{"compound": "tetragonal spinel Cu₂GeO₄", "system": "T = 600 K", "method": "r²SCAN", "median free path (heat carriers) [nm]": 28, "median speed (heat carriers) [km/s]": 3.2, "median lifetime (heat carriers) [ps]": 8.0}
{"compound": "MgMnSc4S8", "space_group": "R3m", "system": "at 300 K", "method": "r²SCAN", "median free path (heat carriers) [nm]": 69, "median speed (heat carriers) [km/s]": 3.0, "median lifetime (heat carriers) [ps]": 19}
{"compound": "rhombohedral RbLaSe₂", "space_group": "#166", "system": "T = 300 K", "method": "r2SCAN+rVV10", "median free path (heat carriers) [nm]": 17, "median speed (heat carriers) [km/s]": 1.7, "median lifetime (heat carriers) [ps]": 9.5}
{"compound": "orthorhombic YScO₃", "space_group": "#62", "system": "T = 600 K", "method": "r²SCAN", "median free path (heat carriers) [nm]": 8.5, "median speed (heat carriers) [km/s]": 3.4, "median lifetime (heat carriers) [ps]": 2.1}
{"compound": "tetragonal SrAg₂V₄O₁₂", "space_group": "#125", "system": "T = 300 K", "method": "r²SCAN", "median free path (heat carriers) [nm]": 7.0, "median speed (heat carriers) [km/s]": 1.9, "median lifetime (heat carriers) [ps]": 3.8}
{"compound": "c-BN", "system": "T = 300 K", "method": "r²SCAN", "median free path (heat carriers) [nm]": 320, "median speed (heat carriers) [km/s]": 9.6, "median lifetime (heat carriers) [ps]": 30}
{"compound": "cubic NbNiGa", "space_group": "#216", "system": "T = 600 K", "method": "r²SCAN", "median free path (heat carriers) [nm]": 25, "median speed (heat carriers) [km/s]": 3.2, "median lifetime (heat carriers) [ps]": 7.0}
{"compound": "hexagonal La₃AgGeTe₇", "space_group": "#173", "system": "T = 300 K", "method": "r2SCAN+rVV10", "median free path (heat carriers) [nm]": 38, "median speed (heat carriers) [km/s]": 1.7, "median lifetime (heat carriers) [ps]": 22}
{"compound": "orthorhombic VS", "space_group": "#63", "system": "T = 300 K", "method": "r²SCAN", "median free path (heat carriers) [nm]": 47, "median speed (heat carriers) [km/s]": 3.6, "median lifetime (heat carriers) [ps]": 12}
{"compound": "rhombohedral Y₃IrO₆", "space_group": "#148", "system": "T = 300 K", "method": "r²SCAN", "median free path (heat carriers) [nm]": 68, "median speed (heat carriers) [km/s]": 2.9, "median lifetime (heat carriers) [ps]": 21}
{"compound": "triclinic Ca₂Co₃O₈", "space_group": "#2", "system": "T = 300 K", "method": "r2SCAN+U", "median free path (heat carriers) [nm]": 64, "median speed (heat carriers) [km/s]": 3.9, "median lifetime (heat carriers) [ps]": 14}
{"compound": "tetragonal OsGa₃", "space_group": "#136", "system": "T = 600 K", "method": "r²SCAN", "median free path (heat carriers) [nm]": 32, "median speed (heat carriers) [km/s]": 2.5, "median lifetime (heat carriers) [ps]": 11}
{"compound": "orthorhombic NiSO₄", "space_group": "#63", "system": "T = 600 K", "method": "r2SCAN+U", "median free path (heat carriers) [nm]": 11, "median speed (heat carriers) [km/s]": 3.5, "median lifetime (heat carriers) [ps]": 3.1}
{"compound": "FeRuO4", "space_group": "I41md", "system": "at 300 K", "method": "r2SCAN+U", "median free path (heat carriers) [nm]": 56, "median speed (heat carriers) [km/s]": 3.8, "median lifetime (heat carriers) [ps]": 12}
{"compound": "monoclinic Na₂Pr₄O₂Cl₉", "space_group": "#11", "system": "T = 300 K", "method": "r²SCAN", "median free path (heat carriers) [nm]": 6.0, "median speed (heat carriers) [km/s]": 1.9, "median lifetime (heat carriers) [ps]": 3.2}
{"compound": "hexagonal Sm₃BeCrS₇", "space_group": "#173", "system": "T = 600 K", "method": "r²SCAN", "median free path (heat carriers) [nm]": 22, "median speed (heat carriers) [km/s]": 2.4, "median lifetime (heat carriers) [ps]": 7.3}
{"compound": "tetragonal PdAlCrO₆", "space_group": "#102", "system": "T = 600 K", "method": "r²SCAN", "median free path (heat carriers) [nm]": 36, "median speed (heat carriers) [km/s]": 4.5, "median lifetime (heat carriers) [ps]": 5.8}
{"compound": "rhombohedral Mg₈Mn₃O₁₁", "space_group": "#166", "system": "T = 600 K", "method": "r2SCAN+U", "median free path (heat carriers) [nm]": 3.9, "median speed (heat carriers) [km/s]": 3.8, "median lifetime (heat carriers) [ps]": 1.0}
{"compound": "orthorhombic InS", "space_group": "#58", "system": "T = 600 K", "method": "r²SCAN", "median free path (heat carriers) [nm]": 43, "median speed (heat carriers) [km/s]": 1.9, "median lifetime (heat carriers) [ps]": 20}
{"compound": "orthorhombic Mg₂PdO₄", "space_group": "#74", "system": "T = 300 K", "method": "r²SCAN", "median free path (heat carriers) [nm]": 140, "median speed (heat carriers) [km/s]": 4.0, "median lifetime (heat carriers) [ps]": 32}
{"compound": "monoclinic PdGeS₃", "space_group": "#12", "system": "T = 300 K", "method": "r2SCAN+rVV10", "median free path (heat carriers) [nm]": 74, "median speed (heat carriers) [km/s]": 2.7, "median lifetime (heat carriers) [ps]": 22}
{"compound": "langasite-type Sr₃Fe₃NbSi₂O₁₄", "system": "T = 300 K", "method": "r2SCAN+U", "median free path (heat carriers) [nm]": 2.2, "median speed (heat carriers) [km/s]": 2.0, "median lifetime (heat carriers) [ps]": 1.2}
{"compound": "tetragonal MgInAlS₄", "space_group": "#82", "system": "T = 600 K", "method": "r²SCAN", "median free path (heat carriers) [nm]": 53, "median speed (heat carriers) [km/s]": 2.6, "median lifetime (heat carriers) [ps]": 17}
{"compound": "hexagonal NaCe₃GeS₇", "space_group": "#173", "system": "T = 300 K", "method": "r²SCAN", "median free path (heat carriers) [nm]": 42, "median speed (heat carriers) [km/s]": 2.6, "median lifetime (heat carriers) [ps]": 13}